Simulation summary

Within PET-OMAD-S+D3(BJ) (machine-learned potential), Sb2SeTe2 (space group C2/m) is found to have a volume of the unit cell (Z = 4) of 562.4 Å³.
YScCS (space group P-3m1) was studied in GGA-PBEsol, where its volume of the unit cell (Z = 2) equals 133.6 Å³ and its volume per atom equals 16.70 Å³.
Within HSE06, Mo2Ru3Ag2Rh (space group Amm2) is found to have a volume of the unit cell of 233.9 Å³, a number of formula units Z of 2 and a volume per atom of 14.62 Å³.
Cu4SeTe3 (space group P4mm) was studied in vdW-DF-cx, where its volume of the unit cell (8 atoms) equals 170.5 Å³ and its volume per atom equals 21.32 Å³.
Within r²SCAN, LiReN2 (space group R3m) is found to have a volume of the unit cell (hexagonal axes, 12 atoms) of 110.4 Å³ and a volume per atom of 9.200 Å³.
Within WC, LaYAl2O6 (space group R32) is found to have a volume of the unit cell (hexagonal axes) of 315.4 Å³ and a number of formula units Z of 3.
Within r²SCAN, KNa2BrF2 (space group P4/mmm) is found to have a volume of the unit cell (Z = 5) of 603.3 Å³.
Within vdW-DF3-opt2, Mg2Cd2SeTe3 (space group Pm) is found to have a volume of the unit cell of 261.7 Å³, a number of formula units Z of 1 and a volume per atom of 32.71 Å³.
Within r²SCAN+rVV10, SrBi5 (space group Cmmm) is found to have a volume of the unit cell of 381.5 Å³, a number of formula units Z of 2 and a volume per atom of 31.79 Å³.
NaFe10Co12Bi2 (space group Pmma) was studied in r²SCAN, where its volume of the unit cell (50 atoms) equals 689.5 Å³.
Sr2CrPt4Ge3 (space group P-4m2) was studied in r²SCAN, where its volume of the unit cell (10 atoms) equals 195.7 Å³.
Within r²SCAN, Sn3Zn2Te5 (space group R-3m) is found to have a volume of the unit cell (hexagonal axes, Z = 3) of 855.0 Å³ and a volume per atom of 28.50 Å³.